PBEsol run on MgHgS2 (C2/c) finished: mean distance from the S site to its 3 nearest neighbours = 2.476 Å